We ran RPA@r2SCAN on ZrNbAl4 in P6/mmm (remark: doubtful: the cell and its end members may not have kept one structure) and found that its enthalpy of mixing ΔH_mix from the P6/mmm end members NbAl2 and ZrAl2 is 35.11 meV per atom.